DFT results

crystal & symmetry & case & functional & remark & result \\
\hline
copper niobium sulfide CuNbS$_3$ & Pnma & - & r2SCAN shifted to the HSE06 gap & - & calculated excess of the optical onset over the energy gap 0.03 eV; photon energy hν at the 10 per micron onset of direct absorption 1.27 eV; absorption coefficient at 589 nm from direct transitions 18 per μm; ideal solar cell efficiency for a 0.5 μm thick absorber with direct absorption only 30.5 % \\
MgMnZrS4 & Imma & - & DFT (r2SCAN) & - & average Bader volume per Mg atom 6.6 Å^3; average Bader volume per Mn atom 11.5 Å^3; average Bader volume per Zr atom 12.5 Å^3; average Bader volume per S atom 30.1 Å^3 \\
ReSi on diamond(001) & - & - & r2SCAN with HSE06 band edges & this method failed its lab check & electron injection barrier 4.69 eV; hole injection barrier 0.60 eV \\
magnesium mercury zinc selenide MgHgZnSe$_3$ & P3m1 & - & Hartree-Fock & - & lowest Γ-point phonon frequency excluding acoustic modes (imaginary reported as negative) 37.61 cm^-1 \\
amorphous La2O3 & - & interstitial Al, mean over sites & hybrid DFT (HSE06) & this method missed its lab check; a learned potential made the glass; only 1 of 4 sites gave a value & vertical level position in the gap measured from E$_V$, charge change +2 to +3 1.70 eV; vertical transition level (+2 → +3), depth below the conduction band minimum 2.97 eV \\
Sn$_3$Si$_2$GeN$_8$ & Cm & - & r2SCAN+D3(BJ) & without LO-TO splitting & ω$_{max}$(Γ) 901 cm^-1 \\
C$_6$H$_{16}$Cl$_2$GeP$_2$ & C2/c & - & r2SCAN+rVV10 & - & Ge 4s orbital occupancy per atom 1.8; occupied Ge 4s band centre relative to the VBM -5.63 eV; Ge 4p orbital occupancy per atom 2.1; C 2p orbital occupancy per atom 3.5; P 3p orbital occupancy per atom 2.8; H 1s orbital occupancy per atom 0.6 \\
beta-K$_2$Te$_2$ & P6$_3$/mmc & p-type conduction & r2SCAN + SOC & The undoped crystal's own electrons and holes change the coefficient by 10 μV/K or more up to 10¹⁹ per cm³ at 900 K, and the second set's often at heavier doping and lower temperature too. Those values hang on the gap, and on giving electrons and holes the same relaxation time. r2SCAN usually makes a gap too narrow. HSE06 gives these bands a gap of 1.19 eV & thermopower at 600 K for a doping level of 1e+18 cm⁻³ 535 μV/K; thermopower at 600 K for a doping level of 1e+19 cm⁻³ 342 μV/K; thermopower at 600 K for a doping level of 1e+20 cm⁻³ 163 μV/K \\
spinel Y$_2$MgSe$_4$ & - & iron on the magnesium site ($\mathrm{Fe_{Mg}}$) & r2SCAN+rVV10 with HSE06 band edges & - & (+/0) thermodynamic transition level above the valence band edge 0.93 eV; (+/0) thermodynamic transition level below the conduction band edge 1.24 eV \\
intermetallic TiRh$_6$Al & P4/mmm & - & DFT (r2SCAN) & - & titanium electric field gradient (V$_{zz}$) -1.08 ×10²¹ V/m²; EFG asymmetry parameter η at the Ti site 0.00; size of the Ti NMR quadrupolar coupling C$_Q$ 6.46 MHz; Ti NQR frequency ν$_{NQR}$ (highest line) 1.38 MHz; aluminum electric field gradient (V$_{zz}$) 0.17 ×10²¹ V/m²; EFG asymmetry parameter η at the Al site 0.00 \\
C2/m NbSb2(20-1) on Ia-3 Gd2O3(110) & - & - & r2SCAN+rVV10 with HSE06 band edges & this method failed a lab check: a barrier's change between two metals on one substrate; 4f levels left out & electron injection barrier 2.31 eV; hole injection barrier 3.08 eV \\
Ba2Sr2Zn3 & R-3m & - & DFT (r2SCAN) & - & Re ε$_r$ at 633 nm wavelength -4.0; optical dielectric constant (imaginary part, 633 nm) 9.5 \\
lithium manganese vanadium fluoride LiMnVF$_6$ & P321 & - & r2SCAN+U & - & heat capacity per unit mass at constant volume and 298 K 0.828 J g⁻¹ K⁻¹ \\
intermetallic NiRhCuZn & F$\bar{4}$3m & - & DFT (r2SCAN) & metallic, and in good metals electrons carry most of the heat & Pugh ratio (K/G) 3.45; longitudinal acoustic velocity 5.15 km s⁻¹; transverse wave speed c$_T$ 2.35 km s⁻¹; average elastic wave velocity v$_m$ 2.65 km s⁻¹; θ$_D$ 343 K; minimum lattice thermal conductivity κ$_{min}$ 1.0 W m-1 K-1 \\
actinium cobalt tin oxide Ac$_2$CoSnO$_6$ & C2/m & - & r2SCAN+U & - & net magnetization 0.0 Bohr magnetons per atom \\
intermetallic FePd$_2$ & P$\bar{3}$m1 & - & DFT (r2SCAN) & - & average volume per atom 14 Å^3/atom \\
ZrMoSiC$_3$ & P3m1 & - & DFT-PBEsol & - & ΔH$_f$ 0.1 eV per atom \\
AuO & C2/c & - & HSE06 + SOC & - & undoped Seebeck coefficient along the best-conducting direction at room temperature 86 μV/K; undoped Seebeck coefficient along the best-conducting direction at 600 K 60 μV/K; undoped Seebeck coefficient along the best-conducting direction at 900 K 52 μV/K; undoped Seebeck coefficient along the second-best conducting direction at room temperature 22 μV/K; undoped Seebeck coefficient along the second-best conducting direction at 600 K -30 μV/K; undoped Seebeck coefficient along the second-best conducting direction at 900 K -66 μV/K \\
rhombohedral CoZrF$_6$ & - & - & r2SCAN+U & - & size of the Zr NMR quadrupolar coupling C$_Q$ 1.10 MHz; Zr NQR frequency ν$_{NQR}$ (highest line) 0.331 MHz; fluorine electric field gradient (V$_{zz}$) 6.81 ×10²¹ V/m²; EFG asymmetry parameter η at the F site 0.04 \\
magnesium mercury zinc sulfide Mg$_3$HgZn$_2$S$_6$ & P1 & Cm-type order, 40% pairs of dissimilar atoms & GW (G0W0@r2SCAN) & - & calculated E$_g$ 3.2 eV \\
In$_2$TeSe & P$\bar{3}$m1 & 2D form, number of layers: 2 & DFT (LDA) & - & calculated E$_g$ 0.7 eV \\
K3Fe2(PO4)3 & C2/c & - & r2SCAN+U & - & energy above the hull (EAH) 0.0 meV per atom; density ρ 3.00 g/cc \\
intermetallic Ba$_2$CoRhGa$_6$ & R$\bar{3}$m & - & DFT (r2SCAN) & - & nearest-neighbour bond length d(Co–Ga) 2.35 Å; nearest-neighbour bond length d(Rh–Ga) 2.52 Å; nearest-neighbour bond length d(Ba–Ga) 3.44 Å \\
SbTeSe$_4$ & P2/m & - & r2SCAN+rVV10 & - & 46 component of the elastic stiffness tensor in Voigt notation -4.2 GPa \\
Pd$_2$Ge$_3$Si & Aem2 & - & DFT (r2SCAN) & - & ΔH$_f$ -0.1 eV per atom \\
strontium yttrium cobalt oxide SrYCoO$_4$ & Aem2 & - & r2SCAN+U & has imaginary modes; without LO-TO splitting & ω$_{max}$(Γ) 791 cm^-1 \\
AgNbO$_3$/BaZr$_{0.5}$Ti$_{0.5}$O$_3$ heterostructure, strained to PbHf$_{0.75}$Ge$_{0.25}$O$_3$ (001) & - & - & a dielectric-dependent hybrid + SOC & - & barrier height for holes going from AgNbO$_3$ to BaZr$_{0.5}$Ti$_{0.5}$O$_3$ 0.937 eV; calculated band gap E$_g$ of AgNbO$_3$ 2.20 eV; calculated band gap E$_g$ of BaZr$_{0.5}$Ti$_{0.5}$O$_3$ 4.10 eV \\
C$_6$H$_6$CrN$_4$S$_2$ & P2$_1$2$_1$2$_1$ & - & hybrid DFT (HSE06) & - & calculated E$_g$ 3.0 eV \\
barium thallium sulfide BaTl$_2$S$_4$ & Cccm & - & PET-OMat-S (machine-learned potential) & - & ΔH$_f$ -0.7 eV per atom \\
NbN on ZnO(000-1) & - & - & r2SCAN with HSE06 band edges & this method failed its lab check & electron injection barrier 0.21 eV; hole injection barrier 2.29 eV \\
CaAu2GaAl & - & (100) film, about 8 Å thick, with Zn for the outermost Al & MS-B86bl & - & calculated E$_g$ 0.0 eV \\
Hf$_3$AlN (021) (Cmcm)/Lu$_2$Si$_2$O$_7$ (110) (C2/m) junction & - & - & r2SCAN+rVV10 & this method failed a lab check: work of separation & work of separation per unit area 1.61 J m-2 \\